Simulation summary

r2SCAN+SOC gives electrons as charge carriers in ZnGa3ON3 (space group P1, No. 1) a (PF/τ)_max (300 K) of 1.7 ×10¹⁰ W/(m K² s), a (PF/τ)_max (600 K) of 4.8 ×10¹⁰ W/(m K² s) and a (PF/τ)_max (900 K) of 8.6 ×10¹⁰ W/(m K² s).
r2SCAN+SOC gives electrons as charge carriers in YNbN2 (space group P63/mmc, No. 194) (remark: The undoped crystal's own electrons and holes change the coefficient by 10 μV/K or more up to 10¹⁹ per cm³ at 300 K, up to 10¹⁹ at 600 K and up to 10²⁰ at 900 K, and the second set's often at heavier doping and lower temperature too. Those values, of which some even have their sign reversed, hang on the gap, and on giving electrons and holes the same relaxation time. r2SCAN usually makes a gap too narrow. HSE06 gives these bands a gap of 0.35 eV) a peak τ-scaled power factor σS²/τ at 600 K under the constraint abs(S) ≥ 100 μV K⁻¹ of 27 ×10¹⁰ W/(m K² s).
HSE06+SOC gives electrons as charge carriers in olivine-type Mg2SiS4 a (PF/τ)_max (600 K) of 17 ×10¹⁰ W/(m K² s) and a (PF/τ)_max (900 K) of 31 ×10¹⁰ W/(m K² s).
r2SCAN+SOC predicts that electrons as charge carriers in Sr6Y2Al4O15 (space group C2, No. 5) has a (PF/τ)_max (300 K) of 2.7 ×10¹⁰ W/(m K² s), a (PF/τ)_max (600 K) of 7.5 ×10¹⁰ W/(m K² s) and a (PF/τ)_max (900 K) of 13 ×10¹⁰ W/(m K² s).